When a vanadium dopant on a Ga site in Ga2InN3 (Cmc21) is calculated with HSE06 hybrid DFT (remark: further charges may be stable), the (2+/+) charge transition level above the VBM is 1.01 eV, the (2+/+) charge transition level below the CBM is 1.15 eV, the (+/0) charge transition level above the VBM is 1.83 eV and the (+/0) charge transition level below the CBM is 0.33 eV. When Ag_{i} in O66.67Ti33.33 glass (mean over sites) is calculated with r2SCAN meta-GGA (remark: the same calculation in HSE06 failed its lab check; a learned potential made the glass), the (2+/+) charge transition level above the VBM is 0.64 eV, the (+/0) charge transition level above the VBM is 2.87 eV, the (0/-) charge transition level above the VBM is 2.95 eV and the (+/-) charge transition level above the VBM is 2.91 eV. When La on Hg's site in Cu2HgSiTe3S (Cm) is calculated with r²SCAN+rVV10 with HSE06 band edges, the (+/0) charge transition level above the VBM is 0.78 eV and the (+/0) charge transition level below the CBM is 0.01 eV. We ran HSE06 hybrid DFT on H_{i} in Bi4O11V2 (Cm) (remark: further charges may be stable; The perfect crystal gains by a distortion that a defect or a carrier set off in another calculation, so it is probably unstable at 0 K, and these numbers are for the undistorted form) and found that its (+/0) charge transition level above the VBM is 2.55 eV and its (+/0) charge transition level below the CBM is 1.15 eV. We ran r²SCAN+rVV10 with HSE06 band edges on Fe_{Cd} in Ag2CdSe2SiTe2 (C2) and found that its (+/0) charge transition level above the VBM is 0.16 eV and its (+/0) charge transition level below the CBM is 1.17 eV. We ran r²SCAN with HSE06 band edges on Zn_{Sn} in As4BeSn2Zn (I-4) (site 2b at 0 0 0.5) (remark: further charges may be stable) and found that its (0/-) charge transition level above the VBM is 0.03 eV, its (0/-) charge transition level below the CBM is 1.12 eV, its (-/2-) charge transition level above the VBM is 0.10 eV and its (-/2-) charge transition level below the CBM is 1.05 eV. We ran PBE0 on Hf on Al's site next to Y on Al's site in wurtzite AlN (P63mc) and found that its (+/0) charge transition level above the VBM is 4.91 eV and its (0/-) charge transition level above the VBM is 5.56 eV. When a vanadium dopant on a Si site neighboring a B dopant on a Si site in 4H-CSi is calculated with HSE06 hybrid DFT, the (0/-) charge transition level above the VBM is 1.53 eV, the (0/-) charge transition level below the CBM is 1.61 eV, the (-/2-) charge transition level above the VBM is 2.47 eV and the (-/2-) charge transition level below the CBM is 0.67 eV. We ran HSE06 hybrid DFT on F on O's site in SrZnO2 (Pnma) (site 4c at 0.26 0.25 0.46) (remark: further charges may be stable) and found that its (+/-) charge transition level above the VBM is 3.77 eV and its (+/-) charge transition level below the CBM is 0.08 eV. When the Va_{Si}–Ge_{Si} complex in Si is calculated with r2SCAN meta-GGA, the (2+/+) charge transition level above the VBM is -0.11 eV, the (+/0) charge transition level above the VBM is 0.07 eV and the (0/-) charge transition level above the VBM is 0.46 eV. We ran r²SCAN with HSE06 band edges on Pr_{i} in O2Pr2Te (I4/mmm) (remark: 4f levels left out) and found that its (0/-) charge transition level above the VBM is 2.23 eV and its (0/-) charge transition level below the CBM is 0.13 eV. We ran r²SCAN with HSE06 band edges on interstitial Cd in Cd2P6O17 (P21/c) (remark: further charges may be stable; By its imaginary polar vibration the perfect crystal would distort at 0 K, and these numbers are for the undistorted form) and found that its (2+/0) charge transition level above the VBM is 4.04 eV and its (2+/0) charge transition level below the CBM is 2.40 eV. We ran HSE06 hybrid DFT on Ba_{i} in hexagonal antiperovskite Ba3NSb (remark: further charges may be stable) and found that its (2+/+) charge transition level above the VBM is 0.73 eV and its (2+/+) charge transition level below the CBM is 0.70 eV. We ran DD-RSH-CAM on H_{i} in FOY (P21/c) and found that its (+/-) charge transition level above the VBM is 5.37 eV and its (+/-) charge transition level below the CBM is 3.23 eV. We ran HSE06 hybrid DFT on Se_{Br} in AlBr4Cu (P-42c) (remark: further charges may be stable) and found that its (0/-) charge transition level above the VBM is 1.73 eV and its (0/-) charge transition level below the CBM is 2.25 eV. We ran r²SCAN with HSE06 band edges on Va_{Bi} in Bi2DyIO4 (P4/mmm) (remark: further charges may be stable; 4f levels left out) and found that its (+/2-) charge transition level above the VBM is 0.50 eV, its (+/2-) charge transition level below the CBM is 1.67 eV, its (2-/3-) charge transition level above the VBM is 0.52 eV and its (2-/3-) charge transition level below the CBM is 1.65 eV. When Ca_{B} in h-BN (P63/mmc) is calculated with r²SCAN+rVV10 with HSE06 band edges, the (+/0) charge transition level above the VBM is 1.46 eV, the (+/0) charge transition level below the CBM is 4.06 eV, the (0/-) charge transition level above the VBM is 2.50 eV and the (0/-) charge transition level below the CBM is 3.02 eV. When C_{O} in BLa3N2O3 (Pnma) (site 4c at 0.4 0.25 0.42) is calculated with DD-RSH-CAM, the (2+/+) charge transition level above the VBM is 1.18 eV, the (2+/+) charge transition level below the CBM is 1.51 eV, the (+/0) charge transition level above the VBM is 1.87 eV, the (+/0) charge transition level below the CBM is 0.82 eV, the (0/-) charge transition level above the VBM is 1.90 eV and the (0/-) charge transition level below the CBM is 0.79 eV. When F on O's site in LaV3O9 (P21/m) (site 4f at 0.28 0.11 0.78) is calculated with HSE06 hybrid DFT, the (+/0) charge transition level above the VBM is 2.05 eV and the (+/0) charge transition level below the CBM is 2.15 eV. We ran HSE06 hybrid DFT on Va_{Te} in Mg2SeTe (Cm) (site 2a at 0.67 0 0.53) and found that its (2+/0) charge transition level above the VBM is 1.60 eV, its (2+/0) charge transition level below the CBM is 1.41 eV, its (0/-) charge transition level above the VBM is 2.93 eV and its (0/-) charge transition level below the CBM is 0.09 eV. We ran r²SCAN with HSE06 band edges on Al_{Si} in O2Si (C2221) (remark: further charges may be stable) and found that its (0/-) charge transition level above the VBM is 2.74 eV and its (0/-) charge transition level below the CBM is 4.75 eV. When Sc_{Cu} in CuHfScSe4 (Imma) is calculated with r²SCAN with HSE06 band edges (remark: further charges may be stable), the (2+/+) charge transition level above the VBM is 0.57 eV, the (2+/+) charge transition level below the CBM is 0.02 eV, the (+/0) charge transition level above the VBM is 0.58 eV and the (+/0) charge transition level below the CBM is 0.01 eV. We ran HSE06 hybrid DFT on Zr_{i} in O8TiZr3 (I-42m) and found that its (4+/3+) charge transition level above the VBM is 3.59 eV and its (4+/3+) charge transition level below the CBM is 1.54 eV. We ran r²SCAN+rVV10 with HSE06 band edges on Sn_{Bi} in tetradymite (Bi2STe2) (R-3m) (remark: further charges may be stable) and found that its (+/-) charge transition level above the VBM is 0.39 eV and its (+/-) charge transition level below the CBM is 0.39 eV.